ScNi4In (space group F-43m, no. 216), element: Ni by r2SCAN meta-GGA → average screening contribution to the Ni 2p3/2 shift -0.26 eV
Ni2Si (space group Pnma, no. 62), element: Ni by r2SCAN meta-GGA → average screening contribution to the Ni 2p3/2 shift -0.07 eV